Simulation summary

Formula	Symmetry	Case	Method	Remark	Result
P42/nmc HfO2(001), distorted by relaxation, on Pnma NiSi(001)	-	-	r²SCAN+rVV10	this method missed its lab check	zero-frequency relative permittivity of the film's bulk crystal in the out-of-plane direction 16.9; bulk ε∞,zz of the film material (z along the film normal) 4.48
Er2CuCd intermetallic	Fm-3m	-	r2SCAN	4f moments left out	net magnetization 0.00 μB per atom
ordered MnRu2Si0.5Ge0.5	P4/mmm	-	optB88-vdW	-	net magnetization 0.75 μB per atom
C32H28CaO14PbS4	C2/m	(010) surface, ending in 2 O (out of C2O2) over S (out of C2S), 2 H, 2 C (out of C2S), 2 C, 2 H, 2 C (out of C2O2) and 2 C	r²SCAN+rVV10	-	calculated energy gap at the surface 2.62 eV
gadolinium ruthenium silicide (Gd3Ru4Si12)	Cmce	-	r2SCAN	-	Ru–Si nearest-neighbor distance 2.33 Å; Gd–Si nearest-neighbor distance 2.97 Å
NdAlBi2 intermetallic	C2221	-	r²SCAN+rVV10	-	formation energy per atom -0.56 eV/atom
La2Pd5Zn4 intermetallic	Fmmm	-	r2SCAN	-	B0 104 GPa
BaNd2O4	Pnma	neutral Nd vacancy, site 4c at 0.08 0.25 0.39, Nd-rich	r2SCAN	-	formation energy before relaxation 14.15 eV; change in total magnetic moment excluding 4f moments 1 μB
Sr2PtNi3 intermetallic	R-3m	-	HSE06	-	formation energy per atom -0.20 eV/atom
hafnium selenide (Hf3Se)	Cmcm	-	Eliashberg theory (on r²SCAN's linear response, with PBEsol's spin-orbit correction)	-	r2SCAN electronic specific heat coefficient γ, including any spin-orbit correction 6.92 mJ/(mol K²); anisotropic Eliashberg Tc with the r2SCAN functional (incl. SOC correction, if any) 0.3 K; electron-phonon coupling constant 0.40; isotropic Eliashberg Tc 0.2 K; London magnetic penetration depth of the defect-free crystal (r2SCAN plus any SOC correction) 82 nm; ξ0 (clean limit, r2SCAN + any SOC correction) 1680 nm
La4IrPS2	P2/m	-	r²SCAN+rVV10	-	La 5d partial density of states at the Fermi level per eV per La atom 1.11; La 4f partial density of states at the Fermi level per eV per La atom 0.097; Ir 5d partial density of states at the Fermi level per eV per Ir atom 0.30; P 3p partial density of states at the Fermi level per eV per P atom 0.11; S 3p partial density of states at the Fermi level per eV per S atom 0.058
Ni(001) on La-ended La2SiO5(010) (X1 oxyorthosilicate structure)	-	-	r²SCAN+rVV10 with HSE06 band edges	-	Schottky barrier height for electrons 2.47 eV
UPS	P4/nmm	N substituting for S, 1 in 8	r2SCAN	doubtful	energy of substitution 1.33 eV
lanthanum manganese silicide (LaMnSi)	P4/nmm	-	r²SCAN, with independent particles	-	extinction coefficient k of the film at 365 nm 2.20; n_film(365 nm) 2.35
strontium palladium germanide (Sr2PdGe2)	C2/m	-	r2SCAN	-	mean Bader basin volume V_Bader of Sr 20.4 Å^3; mean Bader basin volume V_Bader of Pd 27.5 Å^3; mean Bader basin volume V_Bader of Ge 30.7 Å^3
ordered In0.5Ga1.5AsN	Pm	-	LDA	-	electronic density of states near the Fermi level (within about 0.4 eV) 0.107 states/eV per atom